First-principles data

[r2SCAN+rVV10] sanguite (KCuCl3) (P21/c): elastic constant (C11) = 27.6 GPa, elastic constant (C12) = 10.3 GPa, elastic constant (C13) = 12.4 GPa, elastic constant (C22) = 38.3 GPa, elastic constant (C23) = 15.7 GPa, elastic constant (C33) = 64.2 GPa